Simulation summary

r2SCAN+U run on AmTiSiO5 [Cc] finished: electron density of states mass = 22 m_e, effective density of conduction states at 300 K = 2.6e+21 per cm³, distance to the next conduction band of its spin = 1.02 eV, hole mass = 13 m_e, hole density of states mass = 14 m_e, effective density of valence states at 300 K = 1.3e+21 per cm³
r2SCAN meta-GGA run on Hf2ON2 [P1] finished: electron density of states mass = 0.67 m_e, effective density of conduction states at 300 K = 1.4e+19 per cm³, distance to the next conduction band = 0.68 eV, hole mass = 2.3 m_e, hole density of states mass = 3.5 m_e, effective density of valence states at 300 K = 1.7e+20 per cm³
r2SCAN+rVV10 run on RbBaHgBi [F-43m] finished: electron density of states mass = 1.1 m_e, effective density of conduction states at 300 K = 3e+19 per cm³, distance to the next conduction band = 1.07 eV, hole mass = 0.40 m_e, hole density of states mass = 2.0 m_e, effective density of valence states at 300 K = 7.2e+19 per cm³
r2SCAN+rVV10 run on AuTa2F12 [P-1] finished: electron density of states mass = 19 m_e, effective density of conduction states at 300 K = 2.1e+21 per cm³, distance to the next conduction band of its spin = 2.87 eV, distance to the conduction bottom of the other spin = 2.73 eV, hole density of states mass = 15 m_e, effective density of valence states at 300 K = 1.5e+21 per cm³
r2SCAN+rVV10 run on C20H16N6O8S2 [P-1] finished: electron density of states mass = 14 m_e, effective density of conduction states at 300 K = 1.4e+21 per cm³, distance to the next conduction band = 0.10 eV, hole mass = 4.9 m_e, hole density of states mass = 6.9 m_e, effective density of valence states at 300 K = 4.5e+20 per cm³
r2SCAN meta-GGA run on Cs2BaP2O7 [P21/c] finished: electron density of states mass = 0.49 m_e, effective density of conduction states at 300 K = 8.6e+18 per cm³, distance to the next conduction band = 0.76 eV, hole mass = 13 m_e, hole density of states mass = 8.5 m_e, effective density of valence states at 300 K = 6.2e+20 per cm³
r2SCAN+rVV10 run on HgCdSeS [R3m] finished: electron density of states mass = 0.036 m_e, effective density of conduction states at 300 K = 1.7e+17 per cm³, distance to the next conduction band = 1.98 eV, hole mass = 0.61 m_e, hole density of states mass = 1.4 m_e, effective density of valence states at 300 K = 4e+19 per cm³
r2SCAN+U run on MgMnInO4 [P4122] finished: electron density of states mass = 5.4 m_e, effective density of conduction states at 300 K = 3.1e+20 per cm³, distance to the next conduction band of its spin = 0.00 eV, hole mass = 12 m_e, hole density of states mass = 14 m_e, effective density of valence states at 300 K = 1.4e+21 per cm³
r2SCAN+rVV10 run on SnClF [Pnma] finished: electron density of states mass = 0.97 m_e, effective density of conduction states at 300 K = 2.4e+19 per cm³, distance to the next conduction band = 0.39 eV, hole mass = 4.6 m_e, hole density of states mass = 8.7 m_e, effective density of valence states at 300 K = 6.4e+20 per cm³
r2SCAN+rVV10 run on Cu2MoTe4 [I-42m] finished: electron density of states mass = 1.5 m_e, effective density of conduction states at 300 K = 4.7e+19 per cm³, distance to the next conduction band = 0.01 eV, hole mass = 0.64 m_e, hole density of states mass = 1.3 m_e, effective density of valence states at 300 K = 3.6e+19 per cm³
r2SCAN+U run on Co2F5 [P-1] finished: electron density of states mass = 6.5 m_e, effective density of conduction states at 300 K = 4.1e+20 per cm³, distance to the next conduction band of its spin = 0.02 eV, distance to the conduction bottom of the other spin = 3.06 eV, hole mass = 38 m_e, hole density of states mass = 17 m_e
r2SCAN meta-GGA run on K4Pm3AcO8 [R-3m] finished: electron density of states mass = 1.5 m_e, effective density of conduction states at 300 K = 4.5e+19 per cm³, distance to the next conduction band = 0.00 eV, hole mass = 1.7 m_e, hole density of states mass = 3.1 m_e, effective density of valence states at 300 K = 1.4e+20 per cm³
r2SCAN meta-GGA run on Zr2ON2 [P1] finished: electron density of states mass = 0.71 m_e, effective density of conduction states at 300 K = 1.5e+19 per cm³, distance to the next conduction band = 0.58 eV, hole mass = 2.3 m_e, hole density of states mass = 4.2 m_e, effective density of valence states at 300 K = 2.2e+20 per cm³
r2SCAN+U+rVV10 run on Cs2LiVI6 [C2/m] finished: electron density of states mass = 13 m_e, effective density of conduction states at 300 K = 1.2e+21 per cm³, distance to the next conduction band of its spin = 0.99 eV, hole mass = 1.0 m_e, hole density of states mass = 0.98 m_e, effective density of valence states at 300 K = 2.4e+19 per cm³
r2SCAN meta-GGA run on Sr2NdTaO6 [P21/c] finished: electron density of states mass = 0.78 m_e, effective density of conduction states at 300 K = 1.7e+19 per cm³, distance to the next conduction band = 0.10 eV, hole mass = 5.7 m_e, hole density of states mass = 12 m_e, effective density of valence states at 300 K = 1.1e+21 per cm³
r2SCAN meta-GGA run on PbZnTi2O6 [C2/c] finished: electron density of states mass = 4.1 m_e, effective density of conduction states at 300 K = 2.1e+20 per cm³, distance to the next conduction band = 0.19 eV, hole mass = 6.7 m_e, hole density of states mass = 5.7 m_e, effective density of valence states at 300 K = 3.4e+20 per cm³